First-principles data

lanthanum bismuth arsenide (La<sub>4</sub>BiAs<sub>3</sub>) (Pmmm, orthorhombic)
functional: r2SCAN+rVV10
single-crystal elastic constant C44: 28.0 GPa
single-crystal elastic constant C55: 67.2 GPa
single-crystal elastic constant C66: 28.2 GPa

C<sub>10</sub>H<sub>4</sub>F<sub>2</sub> (P2<sub>1</sub>/c, monoclinic)
functional: r2SCAN+rVV10
single-crystal elastic constant C44: 6.5 GPa
single-crystal elastic constant C55: 3.4 GPa
single-crystal elastic constant C66: 8.0 GPa
single-crystal elastic constant C15: -0.2 GPa
single-crystal elastic constant C25: -0.3 GPa
single-crystal elastic constant C35: 0.8 GPa

iron palladium oxide (Fe<sub>2</sub>PdO<sub>5</sub>) (C2/c, monoclinic)
functional: r2SCAN+U
single-crystal elastic constant C11: 277 GPa
single-crystal elastic constant C12: 155 GPa
single-crystal elastic constant C13: 154 GPa
single-crystal elastic constant C22: 337 GPa
single-crystal elastic constant C23: 126 GPa
single-crystal elastic constant C33: 310 GPa

zinc indium tin arsenide (ZnIn<sub>2</sub>SnAs<sub>4</sub>) (I-42m, tetragonal)
functional: r2SCAN+rVV10
single-crystal elastic constant C11: 88.7 GPa
single-crystal elastic constant C12: 48.4 GPa
single-crystal elastic constant C13: 48.6 GPa
single-crystal elastic constant C33: 90.8 GPa
single-crystal elastic constant C44: 42.3 GPa
single-crystal elastic constant C66: 42.0 GPa